Calculated properties

Q: What does r²SCAN give for spinel CuCo2Se4?
A: The net magnetic moment is 0.0 μB/atom.